Compound; Symmetry; System; Theory; Seebeck coefficient at 600 K (doping 1e+18 per cm³) [μV/K]; Seebeck coefficient at 600 K (doping 1e+19 per cm³) [μV/K]; Seebeck coefficient at 600 K (doping 1e+20 per cm³) [μV/K]; Seebeck coefficient at 600 K (doping 1e+21 per cm³) [μV/K]
Cs2Te; Pnma; p-type conduction; r2SCAN + spin-orbit coupling; 712; 514; 318; 136
La5GaTe8; I-4; conduction electrons; HSE06 + spin-orbit coupling; -531; -338; -181; -106
Ba2CaIn2As4; C2/m; electrons; HSE06 + spin-orbit coupling; -492; -302; -152; -32
Ca4PNSe; Cmcm; p-type conduction; r2SCAN + spin-orbit coupling; 581; 384; 200; 76